Computed values

r²SCAN+rVV10 run on monoclinic C2H7N7O [P21/c] finished: energy above the convex hull = 112 meV per atom, E_coh = 4.27 eV atom⁻¹, calculated density = 1.70 g/cm³
r²SCAN+rVV10 run on orthorhombic SrCeAgSe3 [Cmcm] finished: energy above the convex hull = 5 meV per atom, E_coh = 4.68 eV atom⁻¹, calculated density = 5.92 g/cm³
r2SCAN run on trigonal Rb3CmSb2O6 [P-3m1] finished: energy above the convex hull = 0.0 meV per atom, E_coh = 4.43 eV atom⁻¹, calculated density = 5.59 g/cm³, net magnetic moment = 0.00 μB per formula unit, formation energy with SOC = -2.074 eV atom⁻¹
r²SCAN+U+rVV10 run on triclinic Ge2MoF8 [P-1] finished: energy above the convex hull = 106 meV per atom, calculated density = 4.19 g/cm³
r²SCAN+rVV10 run on orthorhombic SrCdGeS4 [Ama2] finished: energy above the convex hull = 0.0 meV per atom, E_coh = 3.98 eV atom⁻¹, calculated density = 3.92 g/cm³ [lab value: density 3.908 g/cm³ (orthorhombic, X-ray density)]
r2SCAN run on monoclinic AcInO2Se [P21/m] finished: energy above the convex hull = 55 meV per atom, E_coh = 5.19 eV atom⁻¹, calculated density = 6.54 g/cm³, formation energy with SOC = -2.361 eV atom⁻¹
r2SCAN run on BiCuPdS3 [P212121] finished: energy above the convex hull = 0.0 meV per atom, E_coh = 3.63 eV atom⁻¹, calculated density = 6.45 g/cm³, formation energy with SOC = -0.396 eV atom⁻¹
r²SCAN+rVV10 run on C18H16N14O2Zn [P-1] finished: energy above the convex hull = 235 meV per atom, E_coh = 4.97 eV atom⁻¹, calculated density = 1.87 g/cm³
r²SCAN+U run on trigonal LiMnPuO6 [P-31c] finished: energy above the convex hull = 206 meV per atom, calculated density = 6.38 g/cm³
r²SCAN+rVV10 run on tetragonal RbCdCl2F [P4/mmm] finished: energy above the convex hull = 33 meV per atom, E_coh = 3.24 eV atom⁻¹, calculated density = 4.00 g/cm³
r2SCAN run on tetragonal SnF4 (tin(IV) fluoride) [I41/a] finished: energy above the convex hull = 21 meV per atom, E_coh = 3.96 eV atom⁻¹, calculated density = 5.50 g/cm³, formation energy with SOC = -2.596 eV atom⁻¹ [lab value: SnF4 (I4/mmm): cohesive energy 3.69 eV per atom (heats of formation), formation enthalpy -1188 kJ/mol (298.15 K); SnF4 (tetragonal, I4/mmm): density 4.78 g/cm³ (298 K)]
r2SCAN run on BiRe3O12 [R3c] finished: energy above the convex hull = 0.0 meV per atom, E_coh = 5.33 eV atom⁻¹, calculated density = 4.38 g/cm³, formation energy with SOC = -1.589 eV atom⁻¹
r²SCAN+U+rVV10 run on trigonal TlMnCrI6 [P312] finished: energy above the convex hull = 55 meV per atom, calculated density = 5.22 g/cm³, formation energy with SOC = -0.614 eV atom⁻¹
r²SCAN+rVV10 run on triclinic Dy(IO3)3·2H2O [P-1] (remark: 4f levels left out) finished: energy above the convex hull = 0.0 meV per atom, calculated density = 5.16 g/cm³, formation energy with SOC = -1.110 eV atom⁻¹
r²SCAN+rVV10 run on monoclinic BiCdI [P21/m] finished: energy above the convex hull = 41 meV per atom, E_coh = 2.09 eV atom⁻¹, calculated density = 6.96 g/cm³, formation energy with SOC = -0.291 eV atom⁻¹
r²SCAN+rVV10 run on tetragonal Fr2AgAuCl6 [I4/mmm] finished: energy above the convex hull = 0.0 meV per atom, calculated density = 5.50 g/cm³, formation energy with SOC = -1.363 eV atom⁻¹
r²SCAN+rVV10 run on orthorhombic Cs2AgVS4 [Fddd] finished: energy above the convex hull = 0.0 meV per atom, E_coh = 3.91 eV atom⁻¹, calculated density = 3.79 g/cm³
r2SCAN run on KVO2(SO4)·3H2O [P21] finished: energy above the convex hull = 3 meV per atom, E_coh = 4.23 eV atom⁻¹, calculated density = 2.41 g/cm³
r²SCAN+rVV10 run on rhombohedral CsPuSeS [R3m] finished: energy above the convex hull = 25 meV per atom, E_coh = 4.43 eV atom⁻¹, calculated density = 6.34 g/cm³, formation energy with SOC = -1.849 eV atom⁻¹
r²SCAN+rVV10 run on monoclinic Sn4GeS6 [Cc] finished: energy above the convex hull = 110 meV per atom, E_coh = 3.69 eV atom⁻¹, calculated density = 4.00 g/cm³, formation energy with SOC = -0.373 eV atom⁻¹
r²SCAN+rVV10 run on orthorhombic BaSrCdAsP [Cmc21] finished: energy above the convex hull = 0.0 meV per atom, E_coh = 3.58 eV atom⁻¹, calculated density = 5.04 g/cm³
r2SCAN run on cubic NpP2O7 [Pa-3] finished: energy above the convex hull = 20 meV per atom, E_coh = 5.89 eV atom⁻¹, calculated density = 3.98 g/cm³, formation energy with SOC = -2.791 eV atom⁻¹
r2SCAN run on tetragonal TaO2 (tantalum dioxide) [I41/a] finished: energy above the convex hull = 40 meV per atom, E_coh = 7.40 eV atom⁻¹, calculated density = 10.11 g/cm³, formation energy with SOC = -2.846 eV atom⁻¹ [lab value: TaO2 (phase not stated): density 10 g/cm³ (tetragonal)]
r2SCAN run on tetragonal TlZrTaO6 [P42nm] finished: energy above the convex hull = 57 meV per atom, E_coh = 6.27 eV atom⁻¹, calculated density = 8.13 g/cm³, formation energy with SOC = -2.614 eV atom⁻¹